{"formula": "NbS (niobium sulfide)", "sg": "P-6m2, No. 187", "xc": "DFT-r2SCAN", "formation energy [eV/atom]": -1.07}
{"formula": "BaSrCu3O5", "sg": "Amm2", "xc": "WC", "remark": "doubtful: it includes the strain energy of another functional's geometry", "formation energy [eV/atom]": -1.48}
{"formula": "Sr2CuH6 (strontium copper hydride)", "sg": "I4/mmm, No. 139", "xc": "DFT-r2SCAN", "formation energy [eV/atom]": -0.42}
{"formula": "GeLaSi", "sg": "I-4m2, No. 119", "xc": "DFT-r2SCAN", "formation energy [eV/atom]": -0.71}
{"formula": "Rb3Y3TiSe8 (rubidium yttrium titanium selenide)", "sg": "R-3m, No. 166", "xc": "r²SCAN+rVV10", "formation energy [eV/atom]": -1.85}
{"formula": "GeLi2MgS2Se2", "sg": "C2, No. 5", "xc": "MS2", "remark": "doubtful: it includes the strain energy of another functional's geometry", "formation energy [eV/atom]": -1.08}
{"formula": "Ti3AsN", "sg": "Cmcm", "xc": "DFT-r2SCAN", "formation energy [eV/atom]": -1.40}
{"formula": "BaNaO6ScW", "sg": "F-43m, No. 216", "xc": "MS1", "formation energy [eV/atom]": -2.80}
{"formula": "BaFe2TiO6 (barium iron titanium oxide)", "sg": "P3m1, No. 156", "xc": "r²SCAN+U", "formation energy [eV/atom]": -2.52}
{"formula": "BrClCu", "sg": "Cmc2_1, No. 36", "xc": "r²SCAN+rVV10", "formation energy [eV/atom]": -0.61}
{"formula": "intermetallic LaFe2Al3", "sg": "Cmcm, No. 63", "xc": "DFT-r2SCAN", "formation energy [eV/atom]": -0.33}
{"formula": "Y4Si3GeO14", "sg": "P21", "xc": "LAK", "remark": "doubtful: it includes the strain energy of another functional's geometry", "formation energy [eV/atom]": -3.39}
{"formula": "Ti2PdPtCu2In2", "sg": "P-4m2", "xc": "DFT-r2SCAN", "formation energy [eV/atom]": -0.47}
{"formula": "BiZr4Te3 (bismuth zirconium telluride)", "sg": "Pmmn, No. 59", "xc": "r²SCAN+rVV10", "formation energy [eV/atom]": -0.90}
{"formula": "YNbB3 (yttrium niobium boride)", "sg": "P2_1/m, No. 11", "xc": "DFT-r2SCAN", "formation energy [eV/atom]": -0.74}
{"formula": "Sc3As (scandium arsenide)", "sg": "I-4, No. 82", "xc": "DFT-r2SCAN", "formation energy [eV/atom]": -0.80}
{"formula": "PbAl2ZrO6 (lead aluminum zirconium oxide)", "sg": "P-3m1, No. 164", "xc": "MACE-MPA-0 (machine-learned potential)", "formation energy [eV/atom]": -2.64}
{"formula": "intermetallic Co3Pt2Ni4", "sg": "C2/m, No. 12", "xc": "SevenNet-l3i5 (machine-learned potential)", "formation energy [eV/atom]": -0.06}
{"formula": "intermetallic BaMg3Sn2", "sg": "C2/m, No. 12", "xc": "DFT-r2SCAN", "formation energy [eV/atom]": -0.47}
{"formula": "intermetallic NbCrPt14", "sg": "P-1, No. 2", "xc": "DFT-HSE06", "formation energy [eV/atom]": -0.33}
{"formula": "BaZn2O3 (barium zinc oxide)", "sg": "Cmc2_1, No. 36", "xc": "r²SCANh", "formation energy [eV/atom]": -2.06}
{"formula": "CNNb2Ta2", "sg": "P3m1, No. 156", "xc": "DFT-r2SCAN", "formation energy [eV/atom]": -0.82}
{"formula": "Ge4MnSSe4", "sg": "R3m, No. 160", "xc": "DFT-HSE06", "remark": "not the ground state", "formation energy [eV/atom]": -0.33}
{"formula": "intermetallic IrCoAl2", "sg": "Fm-3m, No. 225", "xc": "DFT-HSE06", "formation energy [eV/atom]": -0.83}
{"formula": "LaTi2GaC (lanthanum titanium gallium carbide)", "sg": "P4/mmm, No. 123", "xc": "DFT-HSE06", "remark": "doubtful", "formation energy [eV/atom]": -0.28}
{"formula": "CuFeO6Te", "sg": "P4_2nm, No. 102", "xc": "r²SCAN+U", "formation energy [eV/atom]": -1.19}
{"formula": "HfTi2P4", "sg": "Immm", "xc": "MACE-MPA-0 (machine-learned potential)", "formation energy [eV/atom]": -0.93}
{"formula": "BaF6Ge", "sg": "R-3m, No. 166", "xc": "DFT-r2SCAN", "formation energy [eV/atom]": -3.37}
{"formula": "intermetallic PtAu", "sg": "P6_3/mmc, No. 194", "xc": "PET-OMAD-S (machine-learned potential)", "formation energy [eV/atom]": 0.04}
{"formula": "PbHg2ZnTe4 (lead mercury zinc telluride)", "sg": "Pmm2, No. 25", "xc": "mBEEF", "formation energy [eV/atom]": -0.29}
{"formula": "alpha-Al2O3", "xc": "r²SCANh", "formation energy [eV/atom]": -3.34, "lab value": "formation enthalpy -399.09 kcal/mol, or -3.4612 eV/atom (corundum (α), 298 K)"}
{"formula": "AsEu2Fe4P3", "sg": "Amm2, No. 38", "xc": "PET-OMat-S (machine-learned potential)", "formation energy [eV/atom]": -0.83}